aluminium orthovanadate (AlVO₄) (C2/m), hole carriers by r²SCAN+SOC => highest power factor over relaxation time (300 K) 24 ×10¹⁰ W/(m K² s), highest power factor over relaxation time (600 K) 34 ×10¹⁰ W/(m K² s), highest power factor over relaxation time (900 K) 40 ×10¹⁰ W/(m K² s)
Sc5BeAl4 (P4/mmm) by r2SCAN meta-GGA => reflectance (450 nm) 54 %, reflectance (550 nm) 57 %, reflectance (633 nm) 57 %, reflectance (650 nm) 56 %
W₂O₃(PO₄)₂ (Pnma), nitrogen substitutional on oxygen (N_O), Wyckoff 4c, x = 0.49, y = 0.25, z = 0.11 by r²SCAN with HSE06 band edges (remark: further charges may be stable) => transition level above valence band (+3/+2) 0.82 eV, transition level below conduction band (+3/+2) 3.14 eV, transition level above valence band (+2/+1) 2.02 eV, transition level below conduction band (+2/+1) 1.93 eV, transition level above valence band (+1/-1) 2.15 eV, transition level below conduction band (+1/-1) 1.81 eV
Ta₅Ga₂Ge (I4/mcm) by r2SCAN meta-GGA => absorption of a small sphere in water (400 to 700 nm) 13 μm²/μm³, absorption of a small sphere in water (700 to 1350 nm) 4.7 μm²/μm³
Ga4SbPBi2 (I-4) by MACE-MPA-0 (machine-learned potential) => energy of formation -0.12 eV per atom
BaSnS₂ (Pm), absolute temperature 300 K by r²SCAN+rVV10 => frequency below which heat is carried in 100 nm grains (50%) 58 cm-1, frequency below which heat is carried in 100 nm grains (90%) 155 cm-1
PbZnTe₂ (R3̄m), at 1.5 GPa by AM05 => density of states within about 0.2 eV of the Fermi level 0.207 states/eV per atom, mean Fermi velocity 5.730 10⁵ m/s
Mg₃Ru (Pmmn) by r2SCAN meta-GGA => colour CIELAB (L*) 79, colour CIELAB (a*) -1, colour CIELAB (b*) 6, colour CIELAB (C*) 6